Q: What does rev-vdW-DF2 give for monoclinic LiMoOCl2F3 in C2/m, No. 12?
A: The unit-cell volume is 555.2 Å³, the number of formula units Z is 4 and the volume per atom is 17.35 Å³.

Task: estimate the r2SCAN+rVV10 result for tetragonal KCmTe4 in P4/nbm, No. 125.
Answer: volume of the unit cell (12 atoms) 409.3 Å³

Q: What does GGA-PBEsol give for tetragonal SnSeS in P4/mbm, No. 127?
A: The volume of the conventional unit cell is 279.2 Å³, the number of formula units Z is 4 and the volume per atom is 23.27 Å³.

Task: estimate the AM05 result for hexagonal Lu4SnN2S in P-6m2, No. 187.
Answer: cell volume 138.1 Å³, number of formula units Z 1 and volume per atom 17.26 Å³

Task: estimate the r2SCAN meta-GGA result for SrLaAu2 in P4/mmm.
Answer: volume of the conventional unit cell 107.8 Å³, number of formula units Z 1 and volume per atom 26.95 Å³

Task: estimate the PBE+D3 result for AlB2-type zirconium diboride in P6/mmm, No. 191.
Answer: cell volume V 30.06 Å³, number of formula units Z 1 and volume per atom 10.02 Å³

Q: What does r2SCAN meta-GGA give for monoclinic SrBrO2(ClO2) in Cm, No. 8?
A: The volume of the conventional unit cell is 237.7 Å³ and the number of atoms in the cell is 14.

Task: estimate the EAM (force field) result for rhombohedral Ti2AgAl3 in R-3m, No. 166 (remark: doubtful: it relaxed to a cell whose proportions differ from the given one's by over 8%).
Answer: conventional cell volume (hexagonal axes, Z = 3) 316.6 Å³ and volume per atom 17.59 Å³

Task: estimate the GFN1-xTB (tight binding) result for cubic silicon nitride.
Answer: unit cell volume (Z = 8) 504.9 Å³

Q: What does PET-OMat-S (machine-learned potential) give for trigonal CuPdAu2In in P3m1, No. 156?
A: The cell volume V (5 atoms) is 93.08 Å³.

Q: What does GGA-PBEsol give for rhombohedral MgGeCSe in R3m, No. 160?
A: The volume of the conventional unit cell (hexagonal axes) is 232.8 Å³, the number of formula units Z is 3 and the volume per atom is 19.40 Å³.

Task: estimate the GGA-PBEsol result for tetragonal Nb2Ti3N5 in I4/mmm, No. 139.
Answer: unit-cell volume 196.4 Å³ and number of formula units Z 2

Task: estimate the r2SCAN meta-GGA result for tetragonal CaNdNi4P4 in P4/mmm, No. 123.
Answer: unit cell volume 144.2 Å³, number of formula units Z 1 and volume per atom 14.42 Å³

Task: estimate the PET-OMat-S (machine-learned potential) result for Na2LaYTe4 in P2/m.
Answer: conventional cell volume 269.6 Å³, number of atoms in the cell 8 and volume per atom 33.70 Å³

Task: estimate the MACE-MPA-0 (machine-learned potential) result for trigonal CsRbPtC2 in P3m1, No. 156.
Answer: conventional cell volume 138.1 Å³ and number of formula units Z 1

Task: estimate the r2SCAN meta-GGA result for CoCu8 in I4/mmm.
Answer: conventional cell volume 206.6 Å³ and number of atoms in the cell 18

Task: estimate the r2SCAN meta-GGA result for orthorhombic Pd5PtBi4 in Pmm2, No. 25.
Answer: volume of the conventional unit cell (Z = 1) 204.0 Å³

Task: estimate the r2SCAN meta-GGA result for Na3WH8 in I-42m.
Answer: unit-cell volume (24 atoms) 248.6 Å³ and volume per atom 10.36 Å³

Q: What does r2SCAN meta-GGA give for tetragonal PbGe9 in I-4m2, No. 119?
A: The unit cell volume is 489.5 Å³ and the number of atoms in the cell is 20.

Q: What does HSEsol give for cubic Co7In in Fm-3m, No. 225?
A: The conventional cell volume is 386.0 Å³ and the number of formula units Z is 4.

Q: What does r2SCAN meta-GGA give for rhombohedral K4Sn3Nb8O24 in R3m, No. 160?
A: The unit cell volume (hexagonal axes, Z = 3) is 1555 Å³ and the volume per atom is 13.29 Å³.

Q: What does GGA-PBE give for hexagonal ordered Hf0.5Zr0.5N in P-6m2, No. 187?
A: The cell volume V is 47.76 Å³ and the number of atoms in the cell is 4.

Task: estimate the r2SCAN+rVV10 result for triclinic ordered In2Te2Se0.5S0.5 in P1, No. 1.
Answer: unit cell volume 334.8 Å³ and number of atoms in the cell 10

Task: estimate the r2SCAN meta-GGA result for hexagonal Cu6In2BiSb in P-6m2, No. 187.
Answer: cell volume V 179.4 Å³ and number of atoms in the cell 10